{"compound": "Ca2(O2)Cl2", "space_group": "C2/m", "system": "(001) surface", "method": "r²SCAN", "surface energy [J/m²]": 0.0}
{"compound": "manganese tetraboride", "space_group": "Immm, #71", "system": "+4.5% shear deformation between [001] and [100]", "method": "r²SCAN", "density of states within about 0.2 eV of the Fermi level [states/eV per atom]": 0.099, "spin polarisation near the Fermi level [%]": -21.05, "largest spin moment on one atom [μB]": 0.717, "energy relative to the unstrained cell [meV/atom]": 11.43, "shear stress [GPa]": 11.15}
{"compound": "Ag4SeF2", "space_group": "Fdd2, #43", "method": "HSE", "calculated band gap [eV]": 0.5}
{"compound": "ordered CaCdSi0.75Ge0.25", "space_group": "I4mm, #107", "method": "PET-OMat-S (machine-learned potential)", "volume [Å³ per atom]": 24}
{"compound": "MgBeO2 (magnesium beryllium oxide)", "space_group": "Pna2_1, #33", "system": "vacant magnesium site (Va_{Mg})", "method": "r²SCAN with HSE06 band edges", "zero phonon line (electron capture at charge -1) [eV]": 3.57, "relaxation energy (electron capture at charge -1) [eV]": 1.28, "mean phonon energy (electron capture at charge -1) [meV]": 93, "lower bound on the Huang Rhys factor (electron capture at charge -1)": 13.8, "classical barrier to nonradiative capture (electron capture at charge -1) [eV]": 1.02, "emission peak if radiative (electron capture at charge -1) [eV]": 2.29}
{"compound": "Sr5CaO6", "space_group": "C2/m", "system": "(111) surface, ending in Sr2O2 over SrCaO2", "method": "r²SCAN", "surface energy [J/m²]": 1.0}
{"compound": "orthorhombic Cs2Se3(010)/rhombohedral NaYS2(10-14)", "method": "r²SCAN+rVV10 with HSE06 band edges", "valence offset (film less substrate) [eV]": 0.332, "conduction offset (film less substrate) [eV]": -1.21}
{"compound": "Sc2Ni6B (scandium nickel boride)", "space_group": "Fm-3m, #225", "system": "+0.8% [110] uniaxial strain", "method": "DFT-LDA", "density of states within about 0.2 eV of the Fermi level [states/eV per atom]": 0.672}